Calculated properties

monoclinic F6InO2W2 [Cm]
functional: r2SCAN+U
electrons per atom (filled shells, In 5s): 1.8
band centre from the Fermi level (filled shells, In 5s): -2.42 eV
electrons per atom (filled shells, In 5p): 0.4
band centre from the Fermi level (filled shells, In 5p): -5.03 eV
electrons per atom (filled shells, W 5d): 3.3
band centre from the Fermi level (filled shells, W 5d): -5.30 eV

tetragonal Mn5NbTi4 [P4/mmm]
functional: r2SCAN + SOC
orbital moments (spins along c, Nb): -0.007 μB
orbital moments (spins along a, Nb): -0.006 μB